{"compound": "W3MoO12", "space_group": "I4mm", "system": "+1.2% [100] uniaxial strain", "method": "DFT (PBEsol)", "theoretical band gap [eV]": 0.31}
{"compound": "trigonal HfSe2(0001) on a tetragonal MgGeP2(110) substrate", "method": "r²SCAN+rVV10 with HSE06 band edges", "valence offset (film less substrate) [eV]": -0.14, "conduction offset (film less substrate) [eV]": -1.23}
{"compound": "Pd2Te2SeS(100)", "space_group": "P21", "system": "t_film = 6.1 Å", "method": "hybrid DFT (HSE06)", "remark": "doubtful: this k-mesh is coarse for a metal", "surface electron affinity [eV]": 4.35}
{"compound": "MnVF6", "space_group": "P-1", "method": "hybrid DFT (HSE06)", "theoretical least direct gap [eV]": 2.26}
{"compound": "amorphous Co59B30Fe11", "method": "DFT (r2SCAN)", "remark": "a learned potential made the glass", "density [g/cm³]": 7.94}
{"compound": "La2RhPtGa6", "space_group": "Amm2", "method": "DFT (PBEsol)", "bulk modulus [GPa]": 97}
{"compound": "NiTl2OsO6", "space_group": "Fm-3m", "system": "Cr-for-Ni substitution (Cr_Ni), 1 out of 4", "method": "DFT (r2SCAN)", "remark": "not the ground state; doubtful", "substitution energy [eV]": -2.82}
{"compound": "Cd2Si2As3P", "space_group": "C2", "method": "DFT (r2SCAN)", "density [g/cm³]": 4.80, "energy above competing phases [meV/atom]": 3, "cohesive energy [eV/atom]": 3.16}
{"compound": "PbCl2-type stannous chloride", "system": "structure relaxed with r2SCAN+rVV10", "method": "G₀W₀@r²SCAN", "theoretical least direct gap [eV]": 5.01, "experimental value": "band gap = 3.9 eV"}
{"compound": "NpCl3 (neptunium trichloride)", "space_group": "P63/m", "method": "DFT (PBEsol)", "largest spin moment on one atom [μB]": 3.929}
{"compound": "Tutton salt Rb2Co(SeO4)2·6H2O", "method": "r²SCAN+U", "electron density of states mass [m_e]": 0.51, "effective density of conduction states at 300 K [per cm³]": 9.2e+18, "distance to the next conduction band of its spin [eV]": 0.19, "distance to the conduction bottom of the other spin [eV]": 0.02, "hole density of states mass [m_e]": 16, "effective density of valence states at 300 K [per cm³]": 1.5e+21}
{"compound": "Ca3Ag3Al(20-1)", "space_group": "C2/m", "system": "Ca termination above Ca and Ag", "method": "DFT (r2SCAN)", "outer atoms move out from slab middle (Ca) [Å]": -0.01}